compound & symmetry & system & method & remark & substitutional energy [eV] \\
\hline
Fe7Pt3Ni2 & P2/m, No. 10 & substitutional W on the Fe site (site 4 of 5), 1 in every 14 substituted & r2SCAN & doubtful: it includes the strain energy of another functional's geometry & 0.63 \\
Sn2GeSi11 & Cm & Ga substituting for Sn (site 1 of 2), 1 in 6 & PBEsol & doubtful & -0.41 \\
TaZn3 & P6_3/mmc, No. 194 & substitutional Mn on the Ta site (site 2 of 2), 1 in every 12 substituted & MACE-MPA-0 (machine-learned potential) & - & 0.35 \\
Hf2TiInC & P2/m & Ga substituting for In, 1 in 6 & HSE06 & doubtful: it includes the strain energy of another functional's geometry & -0.55 \\
SrPdF6 & R-3, No. 148 & substitutional S on the F site, 1 in every 24 substituted & MS-B86bl & doubtful: it includes the strain energy of another functional's geometry & 3.68 \\
A15 V3Ge & Pm-3n, No. 223 & substitutional Li on the Ge site, 1 in every 8 substituted & MACE-MPA-0 (machine-learned potential) & - & 2.72 \\
β-YPS & C2/m, No. 12 & substitutional Cd on the Si site, 1 in every 6 substituted & PET-OMat-S (machine-learned potential) & - & 10.27 \\
minium (trilead tetraoxide) & - & substitutional Pd on the Pb site (6-fold site), 1 in every 12 substituted & r2SCAN & doubtful: two programs disagree under PBEsol & 1.63 \\
Y4SnPTe2 & P2/m, No. 10 & substitutional S on the Te site (site 1 of 2), 1 in every 8 substituted & HSE06 & - & -0.36 \\
La8GeSe7 & I4/mmm, No. 139 & substitutional S on the Se site (site 2 of 2), 1 in every 14 substituted & BEEF-vdW & doubtful: it includes the strain energy of another functional's geometry & -0.40 \\
L10 VRh & - & substitutional Zr on the vanadium site, 1 in every 16 substituted & PBEsol & - & -0.39 \\
OsOCl2 & Immm, No. 71 & substitutional N on the O site, 1 in every 9 substituted & r²SCAN+D3(BJ) & doubtful & 1.78 \\
ZrIrSn & P-62c, No. 190 & substitutional Pt on the Ir site (10-fold site), 1 in every 12 substituted & r²SCAN+rVV10 & - & -0.53 \\
ordered TaW0.5Mo0.5S4 & P-6m2, No. 187 & substitutional Nb on the W site, 1 in every 4 substituted & PET-OMAD-S (machine-learned potential) & doubtful: it includes the strain energy of another functional's geometry & -0.97 \\
Cd3PCl3 & Pm, No. 6 & substitutional S on the P site, 1 in every 4 substituted & PBEsol & - & -0.14 \\
4H-Ag & P63/mmc & Zn substituting for Ag (site 2 of 2), 1 in 36 & r2SCAN & doubtful & -0.18 \\
2H-tantalum(IV) selenide & P6_3/mmc, No. 194 & substitutional La on the Ta site, 1 in every 8 substituted & r2SCAN & doubtful: it includes the strain energy of another functional's geometry & -0.13 \\
Heusler MgNi2Sb & - & substitutional Pd on the Ni site, 1 in every 16 substituted & r²SCAN+rVV10 & - & -0.55 \\
YPd2Al3 & P6/mmm, No. 191 & substitutional Ni on the Al site, 1 in every 18 substituted & r2SCAN & - & 0.76 \\
ordered CuIn0.75Al0.25Se2 & P1, No. 1 & substitutional Sn on the In site (site 3 of 3), 1 in every 6 substituted & MACE-MPA-0 (machine-learned potential) & - & 0.82 \\
ordered Mg0.5Zn0.5O & C222, No. 21 & substitutional Al on the Zn site (site 2 of 2), 1 in every 12 substituted & r2SCAN & - & -2.44 \\
CuSnBi & F-43m, No. 216 & substitutional Al on the Sn site, 1 in every 8 substituted & mBEEF & doubtful: it includes the strain energy of another functional's geometry & -0.06 \\
ordered In0.6Ga0.4P & C2, No. 5 & substitutional Ge on the P site (site 1 of 3), 1 in every 15 substituted & r²SCAN+D3(BJ)-ATM & - & 1.81 \\
HfCo2Al & Fm-3m, No. 225 & substitutional Zr on the Hf site, 1 in every 8 substituted & MACE-MPA-0 (machine-learned potential) & - & 0.28 \\
TiCoPtAl & I-4m2, No. 119 & substitutional Hf on the Ti site, 1 in every 8 substituted & PBEsol & - & 0.23 \\
Ag2SeO4 & Fddd & Li substituting for Ag, 1 in 8 & LDA & doubtful: it includes the strain energy of another functional's geometry & -3.59 \\
In5Se6 & C2/m & Ga substituting for In (site 2 of 3), 1 in 15 & r2SCAN & - & 0.49 \\
PdCuTe4 & P2/m, No. 10 & substitutional P on the Te site (next to 1 Cu and 2 Pd), 1 in every 32 substituted & LDA & doubtful: it includes the strain energy of another functional's geometry & 0.77 \\
ordered In0.75Ga0.25Sb & Cm, No. 8 & substitutional S on the Sb site (site 6 of 8), 1 in every 24 substituted & PET-MAD-S 1.6 (machine-learned potential) & - & -0.39 \\
Zn2PN3 & Cmc2_1, No. 36 & substitutional Se on the N site (next to 1 P), 1 in every 18 substituted & MS-B86bl & doubtful: it includes the strain energy of another functional's geometry & 3.60 \\
Mn7Fe9 & Pm-3m, No. 221 & substitutional Cr on the Fe site (next to 8 Fe), 1 in every 18 substituted & r2SCAN & doubtful: it includes the strain energy of another functional's geometry & -0.04 \\
Mg2SiO4 (dimagnesium silicate) & I4_1/amd, No. 141 & substitutional As on the Mg site, 1 in every 8 substituted & MS-PBEl & doubtful: it includes the strain energy of another functional's geometry & 6.99 \\